DFT results

## In3AlP4 (R-3m)
PET-OMat-S (machine-learned potential) results
enthalpy of formation: -0.1 eV/atom

## η-Zr3V3N
r2SCAN results
ratio of the second-largest to the largest principal plasma energy: 0.93
solar absorptance α_s (flat surface): 40 %
T_vis (daylight, 10 nm thick film): 20 %
plasmonic FOM (−Re ε/Im ε) at 633 nm: 0.03
spectral reflectance at 633 nm: 57 %
reflectance difference between polarizations at 633 nm: 1 points

## Sr2IrNbO6 (P21/m)
r2SCAN results
average Bader volume of Sr: 15.8 Å^3
average Bader volume of Ir: 13.0 Å^3
average Bader volume of Nb: 8.8 Å^3
average Bader volume of O: 12.2 Å^3

## SrS3 (Aea2)
r2SCAN+rVV10 results
mean Bader effective charge Q_B of Sr: 1.56 e
mean Bader effective charge Q_B of S: -0.52 e

## zabuyelite (Li2CO3) (C2/c), holes
HSE06 + SOC results
remark: The holes are so heavy that they may hop rather than move in bands, which the calculation assumes
Seebeck coefficient α for a doping density of 1e+18/cm³ at 600 K: 862 uV/K
Seebeck coefficient α for a doping density of 1e+19/cm³ at 600 K: 663 uV/K
Seebeck coefficient α for a doping density of 1e+20/cm³ at 600 K: 464 uV/K
Seebeck coefficient α for a doping density of 1e+21/cm³ at 600 K: 265 uV/K

## TiPd2CuIn2 (P-3m1), (11-20) surface
RPBE results
H adsorption energy (RPBE): -0.28 eV

## Au4InP10 (R3m)
r2SCAN results
remark: metallic, and in good metals electrons carry most of the heat
bulk-to-shear modulus ratio: 2.13
v_l: 4.66 km s⁻¹
transverse elastic wave velocity v_t: 2.50 km s⁻¹
Debye velocity: 2.80 km s⁻¹
θ_D: 310 K
minimal lattice thermal conductivity (k_min): 0.75 W/m-K

## La4WAs2Te (P2/m)
PET-MAD-S 1.6 (machine-learned potential) results
enthalpy of formation: -0.9 eV/atom

## HfGaGe (Imma)
HSE06 results
atomic volume: 18 Å^3/atom

## HfZn2Ga2 (Cmcm)
r2SCAN results
Im ε_inter at ħω = 3 eV: 23
Im ε_inter at ħω = 5 eV: 9.6

## CsSi(P2O7)F (P21), F vacancy defect, growth conditions giving the lowest defect formation energy
r2SCAN with HSE06 band edges results
defect formation energy with E_F halfway between the VBM and CBM: 1.18 eV

## BaNi2Al9 (P6/mmm), Ag incorporated on the Ni sublattice, 1 out of 4
TM results
remark: doubtful: it includes the strain energy of another functional's geometry
energy of substitution: 2.8 eV

## KAuC2N2 (R-3m)
PET-OMAD-S (machine-learned potential) results
bulk modulus: 14 GPa

## YZrFe2Ge2C (Cm)
r2SCAN results
electric field gradient (EFG) V_zz at carbon nuclei: -1.53 ×10²¹ V/m²
carbon electric field gradient (EFG) asymmetry parameter: 0.53

## amorphous Si42Nb32Ge26 oxide
r2SCAN+rVV10 results
remark: a learned potential made the glass; the cells have voids
average Born effective charge of Ge: 3.49 e
average Born effective charge of Nb: 5.05 e
average Born effective charge of O: -1.87 e
average Born effective charge of Si: 3.60 e

## Ru5Cu (P-62m)
r2SCAN results
phonon-induced electrical resistivity parallel to the basal plane at room temperature: 29.33 μΩ cm
e-ph resistivity at room temperature (I ∥ c): 23.26 μΩ cm
electron-phonon mass enhancement parameter λ: 0.457
electron mean free path at room temperature: 4.210 nm